bismuth iridium oxide (Bi2IrO6) [Pc], (010) surface, top layer O, then O and O; r2SCAN meta-GGA; moment within spheres of topmost atoms (Ir): 0.49 μB